First-principles data

Calculations on the praseodymium scandium oxide PrScO3 (Pnma, #62) with DFT (r2SCAN) yield a volume of the unit cell (20 atoms) of 263.0 Å³.
Calculations on the scandium indium selenide ScInSe3 (R3m, #160) with r²SCAN+rVV10 yield a volume of the unit cell (hexagonal axes, Z = 3) of 396.8 Å³.
Calculations on In3AlSb4 (Pmm2) with PET-OMat-S (machine-learned potential) yield a volume of the unit cell (8 atoms) of 278.7 Å³.
With DFT (PBEsol), we obtain for B20 ReSi a volume of the unit cell of 107.7 Å³ and a number of atoms in the cell of 8.
With DFT (r2SCAN), we obtain for Nb2WIrO8 (Imm2) a volume of the unit cell of 275.0 Å³ and a number of formula units Z of 2.
With DFT (r2SCAN), we obtain for intermetallic ScFe6Zn6 (Immm, #71) a volume of the unit cell of 357.8 Å³ and a number of atoms in the cell of 26.
Calculations on S2SeSr6Te3 (C2, #5) with r²SCAN+D3(BJ)-ATM yield a volume of the unit cell (24 atoms) of 783.2 Å³.
Calculations on the cesium osmium fluoride CsOsF6 (R-3, #148) with DFT (PBEsol) (remark: doubtful: two programs disagree under PBEsol) yield a volume of the unit cell (hexagonal axes, Z = 3) of 441.7 Å³ and a volume per atom of 18.40 Å³.
Calculations on GaAl3Sb4 (I-42m) with PET-OMat-S (machine-learned potential) yield a volume of the unit cell of 483.1 Å³ and a number of formula units Z of 2.
Calculations on the magnesium vanadium oxide Mg2VO3 (Cm, #8) with r²SCAN+U yield a volume of the unit cell of 574.2 Å³ and a number of atoms in the cell of 60.
Calculations on the barium strontium titanium oxide BaSrTi2O6 (Amm2, #38) with rigid-ion Morse (force field) (remark: doubtful) yield a volume of the unit cell of 249.0 Å³ and a number of atoms in the cell of 20.
With r²SCAN+rVV10, we obtain for Ge4Se3Te (P21/m, #11) a volume of the unit cell of 397.7 Å³ and a number of formula units Z of 2.
With DFT (r2SCAN), we obtain for AsCu3Te4 (I-42m, #121) a volume of the unit cell of 424.0 Å³ and a number of formula units Z of 2.
Calculations on the strontium calcium selenide SrCaSe4 (P4/nbm, #125) with DFT-LDA yield a volume of the unit cell of 291.5 Å³ and a number of formula units Z of 2.
Calculations on intermetallic AuTl2 (I4/mcm, #140) with PET-OMAD-S (machine-learned potential) yield a volume of the unit cell (12 atoms) of 291.3 Å³.
With DFT (PBEsol), we obtain for wurtzite CdS (P63mc) a volume of the unit cell (4 atoms) of 99.47 Å³ and a volume per atom of 24.87 Å³.
With MACE-MPA-0 (machine-learned potential), we obtain for the lutetium scandium indium oxide Lu2ScInO (P4/mmm, #123) a volume of the unit cell of 100.2 Å³ and a number of formula units Z of 1.
Calculations on the rubidium rhodium selenide RbRhSe2 (R3m, #160) with DFT (PBEsol) yield a volume of the unit cell (hexagonal axes) of 282.2 Å³ and a number of formula units Z of 3.
Calculations on HfZrV2Si2Ge2 (Pmm2) with PET-OMAD-S (machine-learned potential) yield a volume of the unit cell of 254.9 Å³ and a number of formula units Z of 2.
Calculations on Ni2N (P4/mmm) with DFT (r2SCAN) yield a volume of the unit cell of 27.99 Å³ and a number of atoms in the cell of 3.
Calculations on the barium tin telluride Ba13Sn5Te12 (P-3m1, #164) with DFT (PBEsol) yield a volume of the unit cell of 1190 Å³ and a number of atoms in the cell of 30.
With SevenNet-0+D3(BJ) (machine-learned potential), we obtain for the lutetium iodide LuI3 (P63/m, #176) a volume of the unit cell of 340.0 Å³, a number of atoms in the cell of 8 and a volume per atom of 42.50 Å³.
With DFT (PBE), we obtain for the indium gallium aluminum antimonide In2GaAlSb4 (Pm, #6) a volume of the unit cell of 265.4 Å³ and a number of atoms in the cell of 8.
Calculations on intermetallic NiZn (Pmma, #51) with DFT (PBEsol) yield a volume of the unit cell (Z = 4) of 91.84 Å³ and a volume per atom of 11.48 Å³.
Calculations on PbGe2O6 (P-31m) with r²SCAN+rVV10 yield a volume of the unit cell (9 atoms) of 96.30 Å³ and a volume per atom of 10.70 Å³.
Calculations on the scandium hafnium tantalum oxide Sc2HfTaO (P4/mmm, #123) with DFT (PBEsol) yield a volume of the unit cell of 83.54 Å³, a number of formula units Z of 1 and a volume per atom of 16.71 Å³.
With MACE-MPA-0 (machine-learned potential), we obtain for tetragonal BaO3Ti a volume of the unit cell (5 atoms) of 67.18 Å³.
With MACE-MPA-0 (machine-learned potential), we obtain for BaPbZr2O6 (P4/mmm) a volume of the unit cell (Z = 1) of 151.7 Å³.
With DFT (r2SCAN), we obtain for the manganese hafnium tantalum nitride MnHf2TaN5 (C2/m, #12) a volume of the unit cell (Z = 4) of 452.9 Å³.
Calculations on C12H8CdN8S2 (P-1, #2) with r²SCAN+rVV10 yield a volume of the unit cell of 356.8 Å³ and a number of atoms in the cell of 31.
With DFT (r2SCAN), we obtain for BeHI (Pna21, #33) a volume of the unit cell of 242.6 Å³ and a number of atoms in the cell of 12.
Calculations on the calcium tantalum iridium silicide Ca2TaIr4Si3 (P-4m2, #115) with MS-B86bl yield a volume of the unit cell (Z = 1) of 175.7 Å³ and a volume per atom of 17.57 Å³.